tetragonal lanthanum tantalate (space group I41/amd)
functional: PET-OMat-S (machine-learned potential)
lowest zone-center optical phonon frequency (negative if imaginary): 87.52 cm⁻¹

monoclinic VTaSe4 (space group P2/c)
functional: PBEsol
lowest zone-center optical phonon frequency (negative if imaginary): 62.98 cm⁻¹

trigonal Ca2Au3 (space group P-3m1)
functional: HISS
lowest zone-center optical phonon frequency (negative if imaginary): 31.44 cm⁻¹

rhombohedral YCa2SbO6 (space group R3)
functional: r2SCAN+D3(BJ)
lowest zone-center optical phonon frequency (negative if imaginary): 159.9 cm⁻¹
one-third of the trace of the high-frequency dielectric tensor: 3.641
long-wavelength index of refraction (isotropic average): 1.908
Δn (ne − no): -0.028

tetragonal Rh4Ni2AlIn5 (space group I4/mmm)
functional: r²SCAN
lowest zone-center optical phonon frequency (negative if imaginary): 79.61 cm⁻¹

hexagonal titanium monoselenide (space group P63/mmc), +1% axial strain in the [0001] direction
functional: LDA
lowest zone-center optical phonon frequency (negative if imaginary): 175.6 cm⁻¹

monoclinic CaP2 (space group P21/m)
functional: PBEsol
lowest zone-center optical phonon frequency (negative if imaginary): 108.1 cm⁻¹

rhombohedral Hg2Zn4S5Se (space group R3m)
functional: Stillinger-Weber (force field)
lowest zone-center optical phonon frequency (negative if imaginary): 32.19 cm⁻¹

monoclinic BaCaNi (space group P21/m)
functional: PET-OMat-S (machine-learned potential)
lowest zone-center optical phonon frequency (negative if imaginary): 48.69 cm⁻¹

cubic NbNiSn (space group F-43m)
functional: LDA
lowest zone-center optical phonon frequency (negative if imaginary): 199.4 cm⁻¹

tetragonal Lu2NiAl4Si2 (space group I4/mmm)
functional: MACE-MPA-0 (machine-learned potential)
lowest zone-center optical phonon frequency (negative if imaginary): 67.51 cm⁻¹

Mg4Bi2O (space group I4/mmm)
functional: HSEsol
lowest zone-center optical phonon frequency (negative if imaginary): 66.13 cm⁻¹

rhombohedral CuTaO3 (space group R-3)
functional: PBEsol
lowest zone-center optical phonon frequency (negative if imaginary): 62.70 cm⁻¹
one-third of the trace of the high-frequency dielectric tensor: 8.436
long-wavelength index of refraction (isotropic average): 2.904

trigonal PbRuTeO6 (space group P312), pressurized to 10 GPa
functional: r²SCAN
lowest zone-center optical phonon frequency (negative if imaginary): 88.11 cm⁻¹

W2Mo2S7Se (space group P3m1), +1.5% biaxial strain in the (0001) plane
functional: HSE06+D3(BJ)
lowest zone-center optical phonon frequency (negative if imaginary): 23.18 cm⁻¹

TiNbAl2 (space group Fm-3m)
functional: PET-OMAD-S (machine-learned potential)
lowest zone-center optical phonon frequency (negative if imaginary): 170.8 cm⁻¹

tetragonal Rh4CuAl5 (space group P4/mmm)
functional: PET-OMat-S (machine-learned potential)
lowest zone-center optical phonon frequency (negative if imaginary): 72.92 cm⁻¹

delafossite copper gallium oxide (space group R-3m), -0.8% axial strain in the [0001] direction
functional: LDA
lowest zone-center optical phonon frequency (negative if imaginary): 134.9 cm⁻¹
one-third of the trace of the high-frequency dielectric tensor: 5.952
long-wavelength index of refraction (isotropic average): 2.440
Δn (ne − no): -0.316

orthorhombic GeSi5C2 (space group Amm2)
functional: PBEsol
lowest zone-center optical phonon frequency (negative if imaginary): 68.63 cm⁻¹

hexagonal Mn2Ge (space group P63/mmc), under biaxial strain of -1% in the (0001) plane
functional: PBEsol
lowest zone-center optical phonon frequency (negative if imaginary): -90.10 cm⁻¹

YNbO4 (space group I41/amd), on the lattice of YVO4
functional: r²SCAN
lowest zone-center optical phonon frequency (negative if imaginary): -90.69 cm⁻¹
one-third of the trace of the high-frequency dielectric tensor: 3.885
long-wavelength index of refraction (isotropic average): 1.971
Δn (ne − no): 0.133

tetragonal LiAgMoO4 (space group I-4)
functional: r²SCAN
lowest zone-center optical phonon frequency (negative if imaginary): 72.93 cm⁻¹
one-third of the trace of the high-frequency dielectric tensor: 3.312
long-wavelength index of refraction (isotropic average): 1.820
Δn (ne − no): 0.110

trigonal thallium(I) sulfide (space group P-3m1)
functional: r²SCAN
lowest zone-center optical phonon frequency (negative if imaginary): 44.57 cm⁻¹

Mo2CoB2 (space group Immm), +1% biaxial strain in the (001) plane
functional: HSE06
lowest zone-center optical phonon frequency (negative if imaginary): 206.0 cm⁻¹

cubic YPd2Sn (space group Fm-3m), pressurized to 7.5 GPa
functional: SOGGA
lowest zone-center optical phonon frequency (negative if imaginary): 88.60 cm⁻¹

trigonal ZrSiNbN3 (space group P3m1)
functional: HSE06
lowest zone-center optical phonon frequency (negative if imaginary): 155.6 cm⁻¹

monoclinic Zn6Se5O (space group Pm)
functional: SevenNet-0 (machine-learned potential)
lowest zone-center optical phonon frequency (negative if imaginary): -49.98 cm⁻¹

cubic tungsten dinitride (space group Fd-3m), under biaxial strain of +2.4% in the (001) plane
functional: r²SCAN
lowest zone-center optical phonon frequency (negative if imaginary): 95.27 cm⁻¹
average κL at 300 K: 6.408 W m-1 K-1
phonon thermal conductivity perpendicular to the c-axis at 300 K: 6.745 W m-1 K-1
lattice thermal conductivity parallel to c (300 K): 5.735 W m-1 K-1
average lattice thermal conductivity of the isotopically pure crystal at 300 K: 6.420 W m-1 K-1

orthorhombic PtNi2 (space group Cmcm)
functional: PBEsol
lowest zone-center optical phonon frequency (negative if imaginary): 110.8 cm⁻¹

tetragonal ScIn2Al (space group P4/mmm), lattice parameters set to YIn2Al values
functional: vdW-DF2
lowest zone-center optical phonon frequency (negative if imaginary): 47.39 cm⁻¹

pyroxene-type BiGaO3, under biaxial strain of +1.5% in the (010) plane
functional: r²SCAN
lowest zone-center optical phonon frequency (negative if imaginary): 10.72 cm⁻¹
one-third of the trace of the high-frequency dielectric tensor: 4.732
long-wavelength index of refraction (isotropic average): 2.175

tetragonal Mg2GeTe4 (space group I-42m)
functional: MACE-MPA-0 (machine-learned potential)
lowest zone-center optical phonon frequency (negative if imaginary): 48.65 cm⁻¹